formula	symmetry	theory	result
V$_{26}$Hf	Im-3m	DFT-r2SCAN	unit cell volume 754.9 Å³; number of atoms in the cell 54
Rh$_{3}$YP	I4mm	DFT-r2SCAN	volume of the unit cell (Z = 2) 163.3 Å³; volume per atom 16.33 Å³
Nb2Ta3	C2/m	DFT-r2SCAN	volume of the conventional unit cell (10 atoms) 180.5 Å³
Na2SrPbI6	R3	DFT-r2SCAN	unit cell volume (hexagonal axes) 1262 Å³; number of atoms in the cell 30; volume per atom 42.06 Å³
Ag2AuNpCl8	P-1	r²SCAN+rVV10	cell volume (Z = 1) 306.8 Å³
LaKTe$_{2}$	R-3m	r²SCAN+D4	conventional cell volume (hexagonal axes) 465.3 Å³; number of atoms in the cell 12
CdCl2	R-3m	PBE+D3(BJ)	unit cell volume (hexagonal axes, Z = 3) 223.7 Å³
ZnBa$_{2}$TeO$_{6}$	Fm-3m	DFT-r2SCAN	unit cell volume 540.0 Å³; number of atoms in the cell 40
In2PSb	P3m1	HISS	cell volume V 354.0 Å³; number of atoms in the cell 12
GaAuO$_{2}$	R-3m	r²SCAN-L	volume of the unit cell (hexagonal axes, Z = 3) 147.4 Å³
Al2BAs3	I-4m2	PET-OMAD-S+D3(BJ) (machine-learned potential)	unit cell volume (12 atoms) 229.2 Å³
Cd5Hg3Se4Te4	R3m	Stillinger-Weber (force field)	volume of the unit cell (hexagonal axes) 1478 Å³; number of atoms in the cell 48
SnCuAu$_{2}$	Fm-3m	DFT-r2SCAN	cell volume V (16 atoms) 284.3 Å³
ZnIr$_{2}$Zr	Fm-3m	PET-OMAD-S (machine-learned potential)	unit-cell volume 245.7 Å³; number of formula units Z 4; volume per atom 15.36 Å³
SnNi$_{3}$La$_{2}$	P-6m2	DFT-r2SCAN	volume of the unit cell 130.6 Å³; number of atoms in the cell 6
Zn$_{11}$Zr	I4$_{1}$/amd	DFT-r2SCAN	cell volume V 704.2 Å³; number of formula units Z 4; volume per atom 14.67 Å³